| crystal | symmetry | functional | result |
|---|---|---|---|
| Hf6Pd7Al16 | Fm-3m | r2SCAN | Hf-site V_zz 9.37 ×10²¹ V/m²; asymmetry parameter of the electric field gradient at Hf 0.00; magnitude of e²qQ/h at the Hf site 764 MHz; max. NQR freq. (Hf) 164 MHz |
| BaCa2Zn2Sn2 | R-3m | r2SCAN | Ba-site V_zz 0.53 ×10²¹ V/m²; asymmetry parameter of the electric field gradient at Ba 0.00; magnitude of e²qQ/h at the Ba site 3.02 MHz; max. NQR freq. (Ba) 1.51 MHz; Ca-site V_zz 0.74 ×10²¹ V/m²; asymmetry parameter of the electric field gradient at Ca 0.00 |